Simulation summary

With SCAN, we obtain for IrPtCuAl in F-43m, no. 216 a volume of the unit cell of 207.9 Å³, a number of formula units Z of 4 and a volume per atom of 12.99 Å³.
With r²SCAN, we obtain for Li2Au2SeS in C2/m a volume of the conventional unit cell (24 atoms) of 563.4 Å³.
With r2SCAN+rVV10, we obtain for Rb2BaSnTe4 in P212121, no. 19 a volume of the unit cell of 1312 Å³ and a number of formula units Z of 4.
With GGA-PBEsol, we obtain for Sr4SSe3 in R-3m a cell volume (hexagonal axes) of 696.7 Å³, a number of formula units Z of 3 and a volume per atom of 29.03 Å³.
With GGA-PBEsol, we obtain for BaSiTe3 in P-1, no. 2 a unit cell volume of 348.3 Å³ and a number of atoms in the cell of 10.
Calculations on Cu2ZnSnTe2Se2 in P1 with r²SCAN yield a volume of the conventional unit cell of 206.1 Å³ and a number of atoms in the cell of 8.
Calculations on LiAg3 in I4/mmm, no. 139 with GGA-PBE yield a unit cell volume of 136.8 Å³ and a number of formula units Z of 2.
With PET-OMat-S+D3(BJ) (machine-learned potential), we obtain for SrCeN2 in R-3m, no. 166 a volume of the conventional unit cell (hexagonal axes) of 203.3 Å³ and a number of atoms in the cell of 12.
Calculations on Se in C2/m, no. 12 with PBE+D3(BJ) yield a unit cell volume (6 atoms) of 131.8 Å³.
Calculations on SrLaF5 in C2/c, no. 15 with r²SCAN yield a cell volume V of 421.0 Å³ and a number of formula units Z of 4.
Calculations on PbNiF6 in Fm-3m, no. 225 with r²SCAN yield a volume of the unit cell (32 atoms) of 529.0 Å³.
Calculations on Sn3SiC4 in P-43m with LDA yield a unit-cell volume of 112.6 Å³ and a number of atoms in the cell of 8.
With r²SCAN, we obtain for GaAlN2 in R3m a unit-cell volume (hexagonal axes) of 133.0 Å³, a number of formula units Z of 3 and a volume per atom of 11.09 Å³.
Calculations on ordered CdSe0.5Te0.5 in P3m1, no. 156 with PET-MAD-S 1.6 (machine-learned potential) yield a unit cell volume of 128.2 Å³ and a number of atoms in the cell of 4.
Calculations on HfTiMo2O8 in P2, no. 3 with MACE-MPA-0 (machine-learned potential) yield a unit cell volume of 160.9 Å³ and a number of formula units Z of 1.
With r²SCAN, we obtain for Mn2Co3NiSi2 in P42/mcm, no. 132 a unit cell volume of 177.4 Å³ and a number of atoms in the cell of 16.
With r2SCAN+rVV10, we obtain for BaGaC3 in P6/mmm, no. 191 a unit-cell volume (Z = 2) of 166.0 Å³.
With PET-OMAD-S (machine-learned potential), we obtain for LaZn in R-3m, no. 166 a unit cell volume (hexagonal axes, 6 atoms) of 149.2 Å³.
With r²SCAN, we obtain for ScZrNiZn in F-43m, no. 216 a conventional cell volume of 275.2 Å³ and a number of formula units Z of 4.
Calculations on Mg4Pt3AuAl2 in C2, no. 5 with r2SCAN+SOC yield a conventional cell volume of 351.8 Å³ and a number of atoms in the cell of 20.
With PET-OMat-S (machine-learned potential), we obtain for Hg2Cd2SeTe3 in Pmmm, no. 47 a volume of the conventional unit cell of 222.2 Å³ and a number of formula units Z of 1.
With r²SCAN, we obtain for Rb6OPo2 in P-3m1 a unit cell volume of 353.1 Å³ and a number of atoms in the cell of 9.
Calculations on Co2TiAg in Pmm2, no. 25 with EAM (force field) (remark: doubtful: it relaxed to a cell whose proportions differ from the given one's by over 8%) yield a volume of the conventional unit cell of 57.86 Å³ and a number of formula units Z of 1.
Calculations on RbGeH3 in P21/m, no. 11 with r2SCAN+rVV10 yield a cell volume of 181.4 Å³ and a number of atoms in the cell of 10.
With r²SCAN, we obtain for Li2HfWO6 in R-3 a unit cell volume (hexagonal axes, Z = 3) of 321.9 Å³.
With LDA, we obtain for Rb2LiLuCl6 in R-3m, no. 166 a unit cell volume (hexagonal axes, 60 atoms) of 1481 Å³ and a volume per atom of 24.68 Å³.
With r²SCAN, we obtain for Be2GeON2 in P-4m2, no. 115 a conventional cell volume (72 atoms) of 607.0 Å³.
Calculations on Ba15V32Sb2O83(SeO3)15 in P1, no. 1 with r²SCAN yield a cell volume of 2734 Å³, a number of formula units Z of 1 and a volume per atom of 14.24 Å³.
With EAM (force field), we obtain for Pt2NiCu3 in C2/m, no. 12 a cell volume V (12 atoms) of 144.8 Å³.
With PET-MAD-S 1.6 (machine-learned potential), we obtain for LaAgZnAl2 in Imm2, no. 44 a unit-cell volume (10 atoms) of 203.5 Å³.
With HISS, we obtain for Bi2O2Se in I4/mmm, no. 139 a cell volume V (Z = 2) of 181.5 Å³.
Calculations on In2O in Pn-3m, no. 224 with GGA-PBEsol yield a unit cell volume of 127.2 Å³ and a number of formula units Z of 2.